Computed values

We ran r2SCAN on Ba₅PN₅ [#12] and found that its C_V at 50 K is 77 J/(mol K), its C_V at 100 K is 140 J/(mol K), its C_V at 200 K is 198 J/(mol K), its C_V at 298 K is 228 J/(mol K), its C_V at 600 K is 258 J/(mol K) and its C_V at 1000 K is 268 J/(mol K).